Computed values

HSE06 + spin-orbit coupling predicts that hexagonal diamond Si in P6_3/mmc has an intrinsic conductivity per unit relaxation time (σ/τ) at T = 600 K of 0.00076 ×10¹⁸ per Ω m s and an intrinsic conductivity per unit relaxation time (σ/τ) at T = 900 K of 0.033 ×10¹⁸ per Ω m s.
HSE06 + spin-orbit coupling predicts that PdPt3Se8 in R-3m has an undoped electrical conductivity over relaxation time along the a axis at 300 K of 0.75 ×10¹⁸ per Ω m s, an undoped electrical conductivity over relaxation time along the a axis at 600 K of 3.3 ×10¹⁸ per Ω m s, an undoped electrical conductivity over relaxation time along the a axis at 900 K of 6.9 ×10¹⁸ per Ω m s, a conductivity-to-relaxation-time ratio (undoped, c direction, 300 K) of 1.2 ×10¹⁸ per Ω m s, a conductivity-to-relaxation-time ratio (undoped, c direction, 600 K) of 4.5 ×10¹⁸ per Ω m s and a conductivity-to-relaxation-time ratio (undoped, c direction, 900 K) of 8.3 ×10¹⁸ per Ω m s.